According to PBE+U, Cr2MoO6 (Aea2) (remark: another spin order may be lower) has a M_tot of 6.00 μB per formula unit. According to DFT (r2SCAN), Hf4Fe7Co (P-3m1) has a total magnetic moment of 14.6 μB/formula unit.